Computed values

## K<sub>4</sub>OBr<sub>2</sub> in I4/mmm, tetragonal
HSE06 results
conventional cell volume (14 atoms): 446.3 Å³
volume per atom: 31.88 Å³

## BaCF in C2/m
r2SCAN results
conventional cell volume (Z = 4): 257.3 Å³

## CaTcF<sub>6</sub> in Fm-3m, cubic
PBEsol results
conventional cell volume (Z = 4): 575.6 Å³
volume per atom: 17.99 Å³

## Mg<sub>5</sub>ZnO<sub>6</sub> in P-3m1, trigonal
rigid-ion Morse (force field) results
conventional cell volume: 113.4 Å³
number of formula units Z: 1
volume per atom: 9.447 Å³

## VW<sub>3</sub>CN<sub>3</sub> in Amm2, orthorhombic
optPBE-vdW results
conventional cell volume (Z = 2): 161.9 Å³

## Zn3S2Se in P3m1
PBE+D3(BJ) results
conventional cell volume (Z = 2): 251.3 Å³

## SrCaSO in I4<sub>1</sub>md, tetragonal
r2SCAN results
conventional cell volume (16 atoms): 332.3 Å³
volume per atom: 20.77 Å³

## Tl2ReO2F4 in C2/m
r2SCAN+rVV10 results
conventional cell volume (Z = 2): 285.7 Å³

## Y<sub>11</sub>Ir<sub>4</sub>Tl<sub>9</sub> in Cmmm, orthorhombic
r2SCAN results
conventional cell volume: 1189 Å³
number of formula units Z: 2

## cubic perovskite barium metatitanate
PBEsol results
conventional cell volume: 63.14 Å³
number of formula units Z: 1

## Mg<sub>3</sub>AlP<sub>3</sub> in R3m, rhombohedral
r2SCAN results
conventional cell volume (hexagonal axes): 453.6 Å³
number of formula units Z: 3

## Cr<sub>3</sub>O<sub>2</sub> in C2/m, monoclinic
r2SCAN+U results
conventional cell volume (Z = 2): 123.4 Å³